Simulation summary

r2SCAN+rVV10 predicts that P63/m Nb3Te4(10-10) on R-3m Bi2Te3(0001) (remark: this method failed a lab check: work of separation) has a work of separation of 0.66 J/m².
r2SCAN+rVV10 predicts that bcc Cs (110) deposited on tetragonal Bi2O2Te (103) (remark: this method failed a lab check: work of separation) has a work of separation of 0.792 J/m².
r2SCAN+rVV10 predicts that orthorhombic Nb2C (100) deposited on cubic ThN (100) has a work of separation of 2.35 J/m², a shortest distance across of 2.21 Å and a contact potential of 1.16 eV.
r2SCAN+rVV10 predicts that P63/mmc Mo2GaC(0001) on I4/mmm Mn3Ga(112) has a work of separation of 4.45 J/m², a shortest distance across of 2.52 Å and a contact potential of 0.10 eV.
r2SCAN+rVV10 gives Cu(001) on SiO2(110) (rutile structure) (remark: this method failed a lab check: a work of adhesion's change between two substrates) a work of separation of 1.07 J/m², a work of adhesion (at most twice the metal's surface energy) of 1.07 J/m² and a contact angle of 118 degrees. When Cu on SiO2 is measured, the work of adhesion is 0.474 J/m² (1423 K, liquid metal, no Ti added, contact angle).
r2SCAN+rVV10 predicts that tetragonal Pt3Ge (211) deposited on orthorhombic Na2PtO2 (011) (remark: this method failed a lab check: work of separation) has a work of separation of 1.12 J/m².
r2SCAN+rVV10 gives Ag(001) on W2C(101) (ζ-Fe2N structure) a work of separation of 2.67 J/m², a work of adhesion (at most twice the metal's surface energy) of 2.59 J/m², a contact angle of 0 degrees and a spacing of 1.93 Å.
r2SCAN+rVV10 gives chalcopyrite ZnSnSb2 (100) deposited on γ-AgI (100), fit 2 a work of separation of 0.68 J/m² and a shortest distance across of 2.66 Å.
r2SCAN+rVV10 gives cubic MgPd (110) deposited on L12 VIr3 (110) a work of separation of 3.53 J/m², a shortest distance across of 2.58 Å and a contact potential of -0.45 eV.
r2SCAN+rVV10 gives cubic InP (110) deposited on cubic GaSb (110) a work of separation of 1.52 J/m², a shortest distance across of 2.37 Å and an interface dipole of 0.0833 eV.
r2SCAN+rVV10 predicts that wurtz-stannite Cu2ZnSiS4 (110) deposited on tetragonal NiF2 (100) has a work of separation of 0.32 J/m², a shortest distance across of 2.72 Å and an interface dipole of -0.72 eV.
r2SCAN+rVV10 gives Fm-3m CoSi2(111) on Pmmn CuTe(001) a work of separation of 0.500 J/m², a shortest distance across of 2.65 Å and a contact potential of 0.483 eV.
r2SCAN+rVV10 gives Im-3m Nb(110) on P3121 GeO2(10-10) (remark: this method failed a lab check: work of separation) a work of separation of 3.64 J/m².
r2SCAN+rVV10 predicts that cubic BP (110) deposited on trigonal CaMg2Bi2 (0001) has a work of separation of 0.69 J/m², a shortest distance across of 2.29 Å and an interface dipole of 1.82 eV.
r2SCAN+rVV10 predicts that Pmn21 WTe2(001) on Pmmn Cu3Al(021) has a work of separation of 0.60 J/m², a shortest distance across of 2.47 Å and a contact potential of -0.19 eV.
r2SCAN+rVV10 predicts that P-3m1 Sb2Te(0001) on P6/mmm TaB2(10-11) has a work of separation of 0.88 J/m², a shortest distance across of 2.32 Å and a contact potential of -0.04 eV.